OFR2 run on YZrSn in P4/nmm, no. 129 finished: conventional cell volume = 153.6 Å³, number of atoms in the cell = 6
DFT-r2SCAN run on 6H-SiC in P63mc finished: cell volume (Z = 6) = 123.9 Å³, volume per atom = 10.32 Å³
r²SCAN+rVV10 run on BaSrCu4Se4 in Pmn21, no. 31 finished: volume of the unit cell = 413.8 Å³, number of formula units Z = 2
DFT (LDA) run on Fr2K2OBrCl in I4mm, no. 107 finished: cell volume = 448.7 Å³, number of formula units Z = 2
r²SCAN+U+rVV10 run on NaMnPuCl6 in P-31c, no. 163 finished: unit-cell volume (18 atoms) = 468.5 Å³
r²SCAN+D3(BJ) run on W3MoS2Se6 in Pmm2 finished: cell volume = 238.5 Å³, number of atoms in the cell = 12
DFT-r2SCAN run on ZnS3 in P-421m finished: unit cell volume (Z = 2) = 208.6 Å³
DFT-r2SCAN run on MgRh4Al3 in I4/mmm, no. 139 finished: cell volume (Z = 2) = 216.2 Å³
EAM (force field) run on TiAg2Al in P4/mmm, no. 123 (remark: doubtful: it relaxed to a cell whose proportions differ from the given one's by over 8%) finished: conventional cell volume = 68.97 Å³, number of atoms in the cell = 4
DFT-r2SCAN run on Ca2Au3In in R-3m, no. 166 finished: cell volume V (hexagonal axes) = 398.2 Å³, number of formula units Z = 3
DFT-r2SCAN run on BaSrAg2Se3 in Cm, no. 8 finished: volume of the unit cell (Z = 4) = 765.1 Å³
DFT-PBEsol run on Ca2Cu2Sn in C2/c, no. 15 finished: cell volume (Z = 4) = 425.6 Å³, volume per atom = 21.28 Å³